Simulation summary

HSE predicts that triclinic HgAgI₂ [No. 2] has a calculated layer band gap of 2.67 eV. HSE predicts that orthorhombic TiOI [No. 59] has a calculated layer band gap of 1.77 eV. HSE gives monoclinic SiTeS [No. 14] a calculated layer band gap of 2.90 eV. HSE gives monoclinic MnBiCl₆ [No. 5] a calculated layer band gap of 1.80 eV. HSE gives rhombohedral WS₂ (tungsten disulfide) [No. 160] a calculated layer band gap of 2.32 eV. r2SCAN+rVV10 gives rhombohedral AmSI [No. 166] a calculated layer band gap of 0.18 eV, a calculated layer least direct gap within one spin of 0.19 eV and a calculated layer band gap with spin-orbit coupling of 0.14 eV. HSE gives orthorhombic MoO₃ (molybdenum(VI) oxide) [No. 63] a calculated layer band gap of 1.12 eV.